InSe grown at 600 °C (anion share 0.6) with Cd at a doping level of 10^17.5 cm⁻³; our DFT code (r2SCAN); log10 of the p-type carrier density in 1/cm³: 17.36; acceptor energy level: 0.0587 eV; log₁₀ of the charge carried by compensating defects in e per cm³: 15.87; supersaturation Δμ: -0.135 eV
Ga-doped Ge with a doping level of 10^20.48 cm⁻³ and a growth temperature of 900 °C; our DFT code (r2SCAN); log10 of the p-type carrier density in 1/cm³: 20.48
CdTe-based alloy (ZnTe fraction: 50%, dopant: As, doping level: 10^17.3/cm³, growth temp.: 600 °C, anion share: 0.1); our DFT code (r2SCAN); log10 of the p-type carrier density in 1/cm³: 17.24; acceptor energy level: 0.0482 eV; supersaturation Δμ: -0.820 eV
ZnTe-based alloy (ZnSe fraction: 11%, dopant: As, doping level: 10^17.3/cm³, growth temp.: 800 °C, anion share: 0.5); VASP (PBEsol with hybrid band edges); log10 of the p-type carrier density in 1/cm³: 17.10; acceptor energy level: 0.0900 eV; log10 of the solubility limit in cm⁻³: 18.54; supersaturation Δμ: -0.503 eV
GaP grown at 1000 °C (anion share 0.94) with Mg at a doping level of 10^18.3 cm⁻³; our DFT code (r2SCAN); log10 of the p-type carrier density in 1/cm³: 18.20; acceptor energy level: 0.0392 eV; supersaturation Δμ: -0.0662 eV
aluminum-doped 4H-SiC with a doping concentration of 10^18.85 cm⁻³, grown at 2100 °C, an anion share of 1 and a hydrogen pressure of 10^−1 bar; VASP (PBEsol with hybrid band edges) (remark: hydrogen from H2 or its compound with the anion, whichever gives it the lower chemical potential); log10 of the p-type carrier density in 1/cm³: 16.51; acceptor energy level: 0.354 eV; supersaturation Δμ: -1.11 eV
SnS grown at 550 °C (anion share 1) with Na at a doping level of 10^19.55 cm⁻³; VASP (PBEsol); log10 of the p-type carrier density in 1/cm³: 19.91; log₁₀ of the charge carried by compensating defects in e per cm³: 13.15; supersaturation Δμ: -0.338 eV
ZnTe, doped with 10^19.8 cm⁻³ P, grown at 1000 °C with anion share 0.1; VASP (PBEsol with hybrid band edges); log10 of the p-type carrier density in 1/cm³: 19.65; acceptor energy level: 0.0447 eV; log₁₀ of the charge carried by compensating defects in e per cm³: 19.24; supersaturation Δμ: 0.136 eV